Calculated properties

1. Li₂O(111) covered by LaPt₂(111): r2SCAN+rVV10 (remark: this method failed a lab check: work of separation) work of interfacial separation 1.24 J m-2
2. GaP(110) covered by PbSe(110): r2SCAN+rVV10 work of interfacial separation 0.474 J m-2, smallest cross-interface atomic separation 2.47 Å, interfacial dipole -0.783 eV
3. K₂MgH₄(001) covered by SnTe(100): r2SCAN+rVV10 work of interfacial separation 0.276 J m-2, smallest cross-interface atomic separation 3.22 Å, interfacial dipole 0.966 eV
4. rhombohedral Al₂O₃(0001) covered by YN(100), coincidence cell 2: r2SCAN+rVV10 work of interfacial separation 1.86 J m-2, smallest cross-interface atomic separation 1.86 Å, interfacial dipole 0.116 eV
5. LaGaO₃(110) covered by Ta₂N(10-10): r2SCAN+rVV10 (remark: this method failed a lab check: work of separation) work of interfacial separation 2.76 J m-2
6. MgTiO₃(01-12) covered by ZnO(11-20): r2SCAN+rVV10 work of interfacial separation 2.36 J m-2, smallest cross-interface atomic separation 1.94 Å, interfacial dipole 0.161 eV
7. HfTe₂(0001) covered by Co₂MnSi(111): r2SCAN+rVV10 work of interfacial separation 2.01 J m-2, smallest cross-interface atomic separation 2.54 Å, contact potential across the interface -0.88 eV
8. Ia-3 Y2O3(110) on I23 Bi12SiO20(110): r2SCAN+rVV10 work of interfacial separation 1.30 J m-2, smallest cross-interface atomic separation 2.17 Å, interfacial dipole -0.93 eV
9. rhombohedral MoS₂(0001) covered by Sb₂Te(0001): r2SCAN+rVV10 (remark: this method failed a lab check: work of separation) work of interfacial separation 0.28 J m-2
10. SrCO₃(100) covered by MgCu₂(111): r2SCAN+rVV10 (remark: this method failed a lab check: work of separation) work of interfacial separation 1.08 J m-2
11. CoSi₂(111) covered by fcc Co(111): r2SCAN+rVV10 work of interfacial separation 3.87 J m-2, smallest cross-interface atomic separation 2.22 Å, contact potential across the interface 0.0118 eV
12. tetragonal MoO₂(001) covered by ZrN(100): r2SCAN+rVV10 work of interfacial separation 2.89 J m-2, smallest cross-interface atomic separation 1.97 Å, contact potential across the interface -2.28 eV
13. In₄Se₃(010) covered by YGe(010): r2SCAN+rVV10 (remark: this method failed a lab check: work of separation) work of interfacial separation 0.85 J m-2
14. hexagonal La(0001) covered by VIr₃(100): r2SCAN+rVV10 work of interfacial separation 4.27 J m-2, smallest cross-interface atomic separation 2.73 Å, contact potential across the interface 1.82 eV
15. c-BN(110) covered by hexagonal MoTe₂(0001): r2SCAN+rVV10 work of interfacial separation 0.314 J m-2, smallest cross-interface atomic separation 3.54 Å, interfacial dipole 0.0274 eV
16. Sn(100) on a Nb₂O₅(110) substrate: r2SCAN+rVV10 (remark: this method failed a lab check: a work of adhesion's change between two substrates) work of separation (WoS) 0.58 J m-2, interfacial work of adhesion (bounded above by 2γ of the metal) 0.58 J m-2, equilibrium contact angle 92 deg
17. BeSiN₂(010) covered by Rh(110): r2SCAN+rVV10 (remark: this method failed a lab check: work of separation) work of interfacial separation 2.47 J m-2
18. orthorhombic CsPbBr₃(010) covered by Pb₂ZrTiO₆(110) [perovskite (100)]: r2SCAN+rVV10 work of interfacial separation 0.951 J m-2, smallest cross-interface atomic separation 2.59 Å, interfacial dipole -1.20 eV
19. Cu₂CdSiTe₄(110) covered by HoRh(110): r2SCAN+rVV10 (remark: this method failed a lab check: work of separation) work of interfacial separation 1.73 J m-2
20. CuBSe₂(101) covered by YB₁₂(100): r2SCAN+rVV10 (remark: this method failed a lab check: work of separation) work of interfacial separation 1.75 J m-2
21. Dy₂O₃(110) covered by CoAl(100): r2SCAN+rVV10 (remark: this method failed a lab check: work of separation) work of interfacial separation 2.12 J m-2
22. I4/mmm MoSi2(001) on P-3m1 Ta2C(0001): r2SCAN+rVV10 work of interfacial separation 4.93 J m-2, smallest cross-interface atomic separation 2.41 Å, contact potential across the interface -0.455 eV
23. SnSb₂Te₄(0001) covered by SrV₂O₆(100): r2SCAN+rVV10 work of interfacial separation 0.19 J m-2, smallest cross-interface atomic separation 2.87 Å, interfacial dipole 1.55 eV
24. Im-3m Li(111) on Fm-3m HoTe(100), fit 2: r2SCAN+rVV10 work of interfacial separation 0.902 J m-2, smallest cross-interface atomic separation 2.69 Å, contact potential across the interface -0.424 eV
25. AlP(110) covered by Na₂O(110), coincidence cell 2: r2SCAN+rVV10 work of interfacial separation 2.13 J m-2, smallest cross-interface atomic separation 1.82 Å, interfacial dipole -4.12 eV
26. Cu₃Sn(100) covered by Mg(0001): r2SCAN+rVV10 work of interfacial separation 1.67 J m-2, smallest cross-interface atomic separation 2.55 Å, contact potential across the interface -0.895 eV
27. In(101) on a Nb-terminated Nb₂AlC(0001) substrate: r2SCAN+rVV10 work of separation (WoS) 3.31 J m-2, interfacial work of adhesion (bounded above by 2γ of the metal) 1.03 J m-2, equilibrium contact angle 0 deg, interface spacing 2.41 Å
28. NbFeSb(110) covered by orthorhombic BaTiO₃(100): r2SCAN+rVV10 work of interfacial separation 1.70 J m-2, smallest cross-interface atomic separation 1.97 Å, interfacial dipole 0.10 eV
29. ScTaO₄(010) covered by monoclinic HfZrO₄(001) [ferroelectric hafnia (100)]: r2SCAN+rVV10 work of interfacial separation 2.58 J m-2, smallest cross-interface atomic separation 2.07 Å, interfacial dipole 0.76 eV
30. cubic La(100) covered by Ba₃SnO(100), coincidence cell 2: r2SCAN+rVV10 work of interfacial separation 1.40 J m-2, smallest cross-interface atomic separation 3.63 Å, contact potential across the interface 0.136 eV
31. AgCu₂PS₄(110) covered by Cu₃AsS₄(110): r2SCAN+rVV10 work of interfacial separation 0.79 J m-2, smallest cross-interface atomic separation 2.26 Å, interfacial dipole 0.10 eV
32. SrBiO₃(011) covered by 6H SiC(0001)B: r2SCAN+rVV10 work of interfacial separation 3.32 J m-2, smallest cross-interface atomic separation 1.51 Å, interfacial dipole 1.94 eV